Calculated properties

* BaCuAs in P-6m2: DFT-r2SCAN cell volume V 75.06 Å³, number of formula units Z 1
* LaPd5Al2 in I4/mmm: DFT-r2SCAN cell volume V 264.3 Å³, number of atoms in the cell 16
* PVO4 in Cmcm: DFT-HSE06 cell volume V 241.5 Å³, number of formula units Z 4
* FeRhAl2 in I4/mmm: DFT-r2SCAN cell volume V 103.7 Å³, number of atoms in the cell 8